tetragonal Cd7HgBe8Si16As32 (I-4, no. 82) by r2SCANh → magnetic moment per formula unit 0.00 μB